| Compound | Symmetry | Method | Curie temperature from energy mapping [K] |
|---|---|---|---|
| Ac2NiMnO6 | R-3 | r2SCAN+U fit to orders, Monte Carlo | 331 |